First-principles data

uranium monoantimonide (USb) [Fm-3m, No. 225] / DFT (PBEsol) (remark: another spin order may be lower) / total magnetic moment 2.62 μB per formula unit
NiSc6SbTe [P-6, No. 174] / DFT (PBE) / net moment per formula unit 1.31 μB
TlCdCrI6 [P312] / HSE06 hybrid DFT (remark: another spin order may be lower) / magnetic moment per formula unit 3.00 μB
Cu2AgCaCl6 [P-1, No. 2] / r2SCAN+U / net moment per formula unit 0.00 μB
FeMnLaGe2 [I-4m2, No. 119] / DFT (PBE) (remark: other calculations of this phase find no net moment) / magnetic moment 2.52 μB per formula unit
CsCl2F [Pnma, No. 62] / r2SCAN meta-GGA / magnetic moment 0.00 μB per formula unit
NiFePt10 [P2/m, No. 10] / PBEsol+SOC (remark: not the ground state) / total magnetic moment 4.32 μB per formula unit
silver orthothioarsenite (Ag3AsS3) [R3c, No. 161] / r2SCAN+rVV10 / net magnetic moment 0.00 μB per formula unit
olivine dicobalt silicate / r2SCAN+rVV10 (remark: in its own antiferromagnetic order) / net moment 0.00 μB/formula unit
AuTlO2 [Imma, No. 74] / r2SCAN meta-GGA / net magnetisation 0.00 μB per formula unit
GaPSeS3 [P1] / r2SCAN+rVV10 / magnetic moment 0.00 μB/formula unit
NbInF6 [R-3, No. 148] / r2SCAN meta-GGA / net magnetisation 0.00 μB per formula unit
ZrSeS [P3m1, No. 156] / r2SCAN+rVV10 / net moment 0.00 μB/formula unit
NaB2P2 [P-3m1, No. 164] / r2SCAN meta-GGA / net moment per formula unit 0.00 μB
AlAuSiSe4 [I-4, No. 82] / r2SCAN meta-GGA / magnetic moment per formula unit 0.00 μB
Ta2HS [P4/nmm, No. 129] / r2SCAN+rVV10 / magnetic moment per formula unit 0.00 μB
Cd2RhMn [Fm-3m, No. 225] / DFT (PBE) (remark: another spin order may be lower) / total magnetic moment 3.68 μB per formula unit
Cu2RaS2 [C2/m, No. 12] / r2SCAN meta-GGA / net moment per formula unit 0.00 μB
Mg2Sc [P4/nmm, No. 129] / r2SCAN meta-GGA (remark: the magnetic order is undecided) / total magnetic moment 0.42 μB/formula unit
Cu5Fe [Cmmm] / HSE12s (remark: another spin order may be lower) / total spin moment 3.59 μB/formula unit
La2CaSb2 [P4/mbm, No. 127] / r2SCAN+rVV10 / total spin moment 0.00 μB per formula unit
GdK3F6 [P21/c, No. 14] / HSE06 hybrid DFT / magnetic moment 7.0 μB/formula unit
Tl2O [R-3m] / r2SCANh / total magnetic moment 0.00 μB/formula unit
AlBaSi [P-6m2, No. 187] / r2SCAN meta-GGA / total spin moment 0.00 μB/formula unit
MnBaF5 [P212121, No. 19] / r2SCAN+U / magnetic moment 4.00 μB per formula unit
cubic spinel zinc aluminum sulfide / r2SCAN meta-GGA / net magnetic moment 0.00 μB per formula unit
Mn2CoIn [F-43m] / mBEEF (remark: not the ground state) / total spin moment per formula unit 8.60 μB
Al5N4 [Cmc21, No. 36] / r2SCAN meta-GGA / total spin moment per formula unit 0.00 μB
Bi2FeBa7O2 [I4/mmm, No. 139] / TASK (remark: doubtful; another spin order may be lower) / net magnetisation 5.87 μB per formula unit
TiCrN2 [P4/mmm] / DFT (PBE) (remark: other calculations of this phase find no net moment) / net magnetic moment 2.45 μB per formula unit
Rb2CdNp3S8 [Cm] / r2SCAN+rVV10 / magnetic moment 0.00 μB/formula unit
Rb4TiO4 [P-1] / r2SCAN meta-GGA / net magnetic moment 0.00 μB per formula unit